r2SCAN meta-GGA gives NbFe3Ni12 [No. 229] a volume of the conventional unit cell of 357.4 Å³ and a number of atoms in the cell of 32.

DFT (PBEsol) gives CaLi2InS4 [No. 121] a unit cell volume (16 atoms) of 322.8 Å³ and a volume per atom of 20.18 Å³.